Simulation summary

1. NaZnAsO$_{4}$·2H$_{2}$O (space group P$\bar{1}$): r²SCAN unit-cell volume (26 atoms) 271.7 Å³
2. Na$_{2}$Ti$_{2}$Sb$_{2}$O (space group I4/mmm): r²SCAN cell volume V 286.9 Å³, number of formula units Z 2
3. NbOs (space group Pm$\bar{3}$m): r²SCAN volume of the unit cell 31.96 Å³, number of atoms in the cell 2
4. Y$_{2}$FeAl$_{5}$Ga (space group I4mm): r²SCAN (remark: doubtful) cell volume (18 atoms) 330.8 Å³